Calculations on 1T-TiSe2 with optB88-vdW yield a unit-cell volume of 67.76 Å³ and a number of formula units Z of 1. With r2SCAN, we obtain for Hg4CdSe2Te3 (space group No. 160) a unit-cell volume (hexagonal axes) of 990.5 Å³ and a number of formula units Z of 3. Calculations on IrTe2 (space group Pa-3) with PBE yield a unit-cell volume of 279.8 Å³ and a number of atoms in the cell of 12. With PBE, we obtain for Sc2Ni2Sn (space group No. 127) a unit-cell volume (10 atoms) of 172.3 Å³. Calculations on VPt3Zn2 (space group P4/mmm) with AM05 yield a unit-cell volume (6 atoms) of 83.23 Å³ and a volume per atom of 13.87 Å³. Calculations on Ti6PtIn (space group No. 200) with r2SCAN yield a unit-cell volume of 134.3 Å³ and a number of atoms in the cell of 8. With PET-MAD-S 1.6 (machine-learned potential), we obtain for AgGaSeTe (space group No. 8) a unit-cell volume of 186.3 Å³ and a number of formula units Z of 2. Calculations on InGaAlP3 (space group No. 8) with GFN1-xTB (tight binding) yield a unit-cell volume of 276.8 Å³ and a number of formula units Z of 2.